r2SCAN predicts that Cd8Os3Nb5O28 (R-3m) has a unit cell volume (hexagonal axes, 132 atoms) of 1650 Å³ and a volume per atom of 12.50 Å³.

B1WC predicts that ordered MgSi0.5Ge0.5Bi2 (I-4, no. 82) has a cell volume V (16 atoms) of 524.3 Å³.

GFN1-xTB (tight binding) gives Ga4P3As (Amm2) a unit-cell volume of 365.2 Å³, a number of formula units Z of 2 and a volume per atom of 22.83 Å³.

r2SCAN predicts that Li8Ca (I4/mmm, no. 139) has a volume of the unit cell (Z = 2) of 427.9 Å³.

rev-vdW-DF2 predicts that GaSe3 (Cmcm, no. 63) has a cell volume V of 372.5 Å³ and a number of formula units Z of 4.

r2SCAN50 predicts that In6GaAs7 (R3m, no. 160) has a unit cell volume (hexagonal axes) of 1119 Å³ and a number of atoms in the cell of 42.

r2SCAN+U gives LiSr8Cu3(AsO4)7(SO4) (Pm, no. 6) a unit cell volume of 794.6 Å³ and a number of formula units Z of 1.

MACE-MPA-0 (machine-learned potential) gives TiZr2SiO8 (Cmm2, no. 35) a cell volume (Z = 2) of 268.2 Å³.